DFT results

MnPt15 [Pm-3m] by LAK (remark: another spin order may be lower) -> total spin moment 3.18 μB/formula unit
Ag₂GeS₄Sr [Ama2] by HSE06+D3 -> magnetic moment 0.00 μB/formula unit
GdYSi4 [I-4m2] by DFT-r2SCAN (remark: another spin order may be lower) -> net moment 6.93 μB/formula unit
Al₈CaFe₄ [Fmm2] by DFT-PBE -> net magnetisation 0.00 μB per formula unit
Pt₂RuSc₃Sn₃ [P6̄2m] by DFT-r2SCAN -> magnetic moment 0.00 μB per formula unit
CaIrSn [P4/nmm] by r²SCAN+rVV10 -> total magnetic moment 0.00 μB per formula unit
Ir₂O₅Pb₂ [P4/mmm] by DFT-PBEsol (remark: another spin order may be lower) -> magnetic moment per formula unit 1.67 μB
Ag₂Cl₈PuSr [P1̄] by r²SCAN+U -> total magnetic moment 0.00 μB per formula unit
Al₃Ba₂La [P6₃/mmc] by DFT-PBE -> magnetic moment 0.00 μB per formula unit
Li₂MgSiTe₄ [Pmn2₁] by DFT-HSE06 -> magnetic moment 0.00 μB/formula unit
Rh₂ThZn [P4/mmm] by DFT-PBEsol -> magnetic moment per formula unit 0.00 μB
LiInTe₂ (lithium indium ditelluride) [R3̄m] by r²SCAN+rVV10 -> total magnetic moment per formula unit 0.00 μB
TiIr2O7 [P21/c] by r²SCAN+rVV10 -> magnetic moment 0.00 μB/formula unit
RuPtCoAl3 [P4mm] by WC -> magnetic moment 0.23 μB/formula unit
O₄TiV [I4̄m2] by DFT (LDA) -> magnetic moment per formula unit 0.92 μB
BaLaTiMoO6 [Pc] by DFT-r2SCAN -> magnetic moment 0.00 μB/formula unit
PbF₄ (lead(IV) fluoride) [R3̄] by DFT-r2SCAN -> total magnetic moment 0.00 μB per formula unit
Fe₂MnPd₅Pt₂ [P4/mmm] by DFT-PBEsol (remark: another spin order may be lower) -> magnetic moment per formula unit 11.50 μB
3C-gallium monophosphide by r²SCAN+rVV10 -> total spin moment 0.00 μB per formula unit
Ge₂La₅Sn₂ [Cmce] by DFT-r2SCAN -> total spin moment 0.93 μB per formula unit
2H-niobium(IV) selenide by r²SCAN+rVV10 (remark: the magnetic order is undecided) -> magnetic moment 0.88 μB per formula unit
MoNi4Be5 [P4/mmm] by DFT-r2SCAN -> total spin moment 0.21 μB per formula unit
MgPt₃Ti₂ [P4/mmm] by DFT-r2SCAN -> net magnetic moment 0.00 μB per formula unit
Nb₄O₅Ti [P4/mmm] by DFT-r2SCAN -> net magnetic moment 0.00 μB per formula unit